First-principles data

| formula | symmetry | case | method | remark | result | experiment |
|---|---|---|---|---|---|---|
| DyZnAl intermetallic | P63/mmc | - | r2SCAN meta-GGA | - | bulk modulus 77 GPa | - |
| C6H20CuN4O6 | P-1 | - | r²SCAN+rVV10 | - | electrons per atom (filled shells, C 2p) 2.5; band centre from the valence band top (filled shells, C 2p) -6.27 eV; electrons per atom (filled shells, O 2p) 4.8; band centre from the valence band top (filled shells, O 2p) -4.26 eV | - |
| gamma′-AlNi3 | Pm-3m | Mg-for-Ni substitution (MgNi), on 1 of 24 sublattice sites | r2SCAN meta-GGA | - | density of states within about 0.4 eV of the Fermi level 0.617 states/eV per atom; spin polarisation near the Fermi level -43.82 %; net spin moment of the cell 5.437 μB; largest spin moment on one atom 0.399 μB | - |
| Nb4Ru5Zn intermetallic | P4/mmm | - | r2SCAN meta-GGA | - | formation energy -0.30 eV/atom | - |
| ordered In1.5Al0.5O3 | Ia-3 | (111) surface | r2SCAN meta-GGA | - | surface energy 1.00 J/m2 | - |
| Fe62B20Mo10W8 glass | - | - | r2SCAN meta-GGA | a learned potential made the glass | harmonic heat capacity (100 K) 0.189 J/(g K); harmonic heat capacity (150 K) 0.263 J/(g K); harmonic heat capacity (200 K) 0.308 J/(g K); harmonic heat capacity (250 K) 0.335 J/(g K); harmonic heat capacity (300 K) 0.353 J/(g K); harmonic heat capacity (400 K) 0.374 J/(g K) | - |
| thallium vanadium sulfide (Tl3VS4) | I-43m | conduction electrons | r²SCAN + SOC | - | Seebeck coefficient at 600 K (doping 1e+18 per cm³) -791 μV/K; Seebeck coefficient at 600 K (doping 1e+19 per cm³) -593 μV/K; Seebeck coefficient at 600 K (doping 1e+20 per cm³) -395 μV/K; Seebeck coefficient at 600 K (doping 1e+21 per cm³) -199 μV/K | - |
| ordered Cd0.5Zn0.5SiAs2 | I-4 | - | r2SCAN meta-GGA | - | isochoric specific heat at 298 K 0.338 J/(g K) | - |
| rutile-type ZrO2 | P42/mnm | biaxially strained by +2% in the (001) plane | r2SCAN meta-GGA | - | lowest optical phonon at the zone centre (negative if imaginary) 124.4 cm⁻¹; mean lattice thermal conductivity at 300 K 14.68 W/(m K); lattice thermal conductivity across the c axis at 300 K 12.08 W/(m K); lattice thermal conductivity along the c axis at 300 K 19.88 W/(m K); mean lattice thermal conductivity at 300 K with a single isotope of each element 14.87 W/(m K) | unstrained ZrO2 (phase not stated): thermal conductivity 2 W/(m K) (typical value), thermal conductivity 0.0209 W/(cm K), or 2.09 W/(m K), thermal conductivity 1.97 W/(m K) (crucible material) |
| Fe52Cr25B23 glass | - | - | r2SCAN meta-GGA | a learned potential made the glass | density 7.01 g/cm³ | - |
| Ti3Zr3Ge2Si | P-62m | - | r2SCAN meta-GGA | - | absorption of a small sphere in water (400 to 700 nm) 15 μm²/μm³; absorption of a small sphere in water (700 to 1350 nm) 3.8 μm²/μm³ | - |
| manganese carbide (Mn2C) | P-31m | - | r2SCAN meta-GGA | - | volume 10.4 Å³/atom | - |
| silver oxide (AgO) | I41/a | free holes | HSE06 + SOC | - | Seebeck coefficient at 300 K (doping 1e+18 per cm³) 644 μV/K; Seebeck coefficient at 300 K (doping 1e+19 per cm³) 447 μV/K; Seebeck coefficient at 300 K (doping 1e+20 per cm³) 254 μV/K; Seebeck coefficient at 300 K (doping 1e+21 per cm³) 101 μV/K | - |
| lanthanum titanium gold germanide (La2TiAu3Ge4) | P-4m2 | - | r2SCAN meta-GGA | - | resistivity times mean free path along worst axis 133 ×10⁻¹⁶ Ω m²; spin polarisation of current -3 % | - |
| BiSrSe2F | P4/nmm | (112) surface, SrSe termination above Bi | r²SCAN+rVV10 | - | tensile surface stress averaged over directions 0.2 N/m | - |
| orthorhombic NiSi(001) contact on tetragonal HgCdTe2(001) [zincblende (100)], coincidence cell 2 | - | - | r²SCAN+rVV10 with HSE06 band edges | this method failed a lab check: a barrier's change between two metals on one substrate | electron barrier -0.370 eV; hole barrier 0.803 eV | - |
| CrAg2H2F8 | C2/m | - | HSE06 hybrid DFT | - | sizes of the largest moments within atomic spheres (Cr) 2.32 μB; sizes of the largest moments within atomic spheres (Ag) 0.30 μB | - |
| SrFe2P4 | I4/mmm | - | r2SCAN meta-GGA | - | largest spin moment within a sphere 0.60 μB | - |
| Fe4Ni5 intermetallic | Immm | - | r2SCAN meta-GGA | - | mean Bader basin volume (Fe) 10.8 Å³; mean Bader basin volume (Ni) 11.6 Å³ | - |
| BaGdO3 | R-3c | - | r2SCAN meta-GGA | - | formation energy -2.94 eV/atom | - |
| strontium magnesium oxide (SrMg3O4) | Cmmm | - | BEEF-vdW | - | volume 11.8 Å³/atom | - |
| DyAl3 intermetallic | P63/mmc | - | r2SCAN meta-GGA | - | permittivity at 633 nm (ε1) 0.90; permittivity at 633 nm (ε2) 30 | - |
| CaHfTiPt2 | I-4m2 | - | r2SCAN meta-GGA | - | bulk modulus 120 GPa | - |
| RaCa2C2O6F2 | Cmcm | - | r2SCAN meta-GGA | - | formation energy -2.84 eV/atom | - |
| NbSi2/AlGaAs2(110) metal-semiconductor junction | - | - | r²SCAN with HSE06 band edges | this method failed a lab check: a barrier's change between two contacts on one III–V crystal; this method failed a lab check: a barrier's change between two nitrides or other such compounds on Si or Ge | electron barrier 0.91 eV; hole barrier 0.83 eV | - |
| potassium thallium silver bromide (KTlAgBr5) | C2/c | - | r²SCAN+rVV10 | - | energy above hull 42 meV/atom; cohesive energy 2.61 eV/atom; density 4.62 g/cm³; formation energy with spin-orbit coupling -0.867 eV/atom | - |
| amorphous Hf77Ta17Al6 oxide | - | - | r²SCAN+rVV10 | a learned potential made the glass | density 8.980 g/cm³; Young's modulus 136 GPa; mean coordination of the cations 6.33; mean bond length 2.075 Å; formation energy -3.57 eV/atom | - |
| SrPd2Zn9 intermetallic | I41/amd | - | r2SCAN meta-GGA | - | field gradient Vzz (Pd) 3.90 ×10²¹ V/m²; field gradient's asymmetry (Pd) 0.89; quadrupole coupling size (Pd) 62.3 MHz; highest NQR line (Pd) 16.8 MHz | - |
| monoclinic Al2O3(100) deposited on cubic VN(100) | - | - | r²SCAN+rVV10 | this method missed its lab check | electronic permittivity of the film along the normal 3.02 | - |
| scandium cobalt ruthenium boride (Sc2CoRu5B2) | P4/mbm | - | r2SCAN meta-GGA | - | states at the Fermi level per eV per atom of its element (Sc 3d) 0.29; states at the Fermi level per eV per atom of its element (Co 3d) 0.44; states at the Fermi level per eV per atom of its element (Ru 4d) 0.98; states at the Fermi level per eV per atom of its element (B 2p) 0.21 | - |
| CsCaSbBr6 | P312 | (11-20) surface, 7.3 Å film | HISS | - | computed band gap 4.20 eV | - |
| PdSrTeO6 | P312 | - | r2SCAN meta-GGA | - | static dielectric constant 9.5 | - |